At the r²SCAN level, Hf₈C₂O [C2/m] shows a Drude plasma frequency of 2.21 eV, a Fermi velocity vF (rms) of 2.96 ×10⁵ m/s, a ρ0λ product of 33.5 ×10⁻¹⁶ Ω m², a minimum plasma frequency of 1.83 eV, a largest principal plasma frequency of 2.68 eV and a product of resistivity and electron mean free path along the most favourable axis of 27.3 ×10⁻¹⁶ Ω m².
According to r²SCAN, Ca₂NiB₁₀ [Pbam] has a Drude plasma frequency of 1.45 eV, a Fermi velocity vF (rms) of 3.62 ×10⁵ m/s, a ρ0λ product of 88.7 ×10⁻¹⁶ Ω m², a minimum plasma frequency of 1.11 eV, a largest principal plasma frequency of 1.76 eV and a product of resistivity and electron mean free path along the most favourable axis of 62.1 ×10⁻¹⁶ Ω m².
According to r²SCAN, Ti2GeH [I4/mcm] has a Drude plasma frequency of 3.28 eV, a Fermi velocity vF (rms) of 3.40 ×10⁵ m/s, a ρ0λ product of 16.0 ×10⁻¹⁶ Ω m², a minimum plasma frequency of 1.90 eV, a largest principal plasma frequency of 5.00 eV and a product of resistivity and electron mean free path along the most favourable axis of 7.18 ×10⁻¹⁶ Ω m².
At the r²SCAN level, LuNpPO [Pmc21] shows a Drude plasma frequency of 0.84 eV, a Fermi velocity vF (rms) of 1.49 ×10⁵ m/s, a ρ0λ product of 121 ×10⁻¹⁶ Ω m², a minimum plasma frequency of 0.56 eV, a largest principal plasma frequency of 1.20 eV and a product of resistivity and electron mean free path along the most favourable axis of 66.9 ×10⁻¹⁶ Ω m².